Computed values

Compound & Symmetry & Functional & Result \\
\hline
TlMgF3 & Pm-3m & r²SCAN & volume of the conventional unit cell 67.95 Å³; number of formula units Z 1; volume per atom 13.59 Å³ \\
B6N3AsP2 & P31m & rev-vdW-DF2 & unit cell volume (12 atoms) 110.1 Å³ \\
Rb2AgMg2F7 & I4/mmm & r²SCAN & unit cell volume (24 atoms) 344.4 Å³ \\
HfNbN2 & P4/mmm & GGA-PBE & unit-cell volume (4 atoms) 44.65 Å³; volume per atom 11.16 Å³ \\
W2Cu & I4/mcm & r²SCAN & volume of the unit cell 172.7 Å³; number of atoms in the cell 12; volume per atom 14.39 Å³ \\
Ba3ZnNb2O9 & P-3m1 & r²SCAN & unit-cell volume 206.4 Å³; number of atoms in the cell 15; volume per atom 13.76 Å³ \\
Cs2Pb2O5 & C2/m & r²SCAN & cell volume (Z = 2) 394.4 Å³ \\
KInZr2O6 & P-1 & r2SCAN+rVV10 & volume of the unit cell (20 atoms) 318.8 Å³ \\
Sr2InSbO6 & P2_1/c & GGA-PBE & unit cell volume 277.4 Å³; number of formula units Z 2 \\
BaCoIrO6 & P312 & mBEEF & unit cell volume 126.9 Å³; number of formula units Z 1 \\
SiC & P63/mmc & GGA-PBE & unit cell volume (4 atoms) 34.13 Å³ \\
L10 FePt & - & r2SCAN+rVV10 & volume of the unit cell (2 atoms) 27.62 Å³ \\